First-principles data

Within PBE+U, the europium nickel carbide Eu$_{2}$Ni$_{5}$C$_{3}$ (space group P4/mbm) (remark: another spin order may be lower) is found to have a magnetic moment of 13.93 μB/formula unit.